DFT results

When BaLu2As2 in I4/mmm (on the lattice of BaSc2As2) is calculated with DFT-r2SCAN, the phonon contribution to the basal-plane electrical resistivity at room temperature is 71.85 μΩ-cm, the phonon-limited resistivity along the c axis at room temperature is 66.48 μΩ-cm, the dimensionless electron–phonon coupling λ<sub>el</sub>-ph is 0.556 and the 300 K electron mean free path is 2.834 nm.
When OsK<sub>2</sub>Cl<sub>4</sub>F<sub>2</sub> in I4/mmm is calculated with r²SCAN+rVV10, the average spin moment per Os atom including induced moments is 2 μ_B.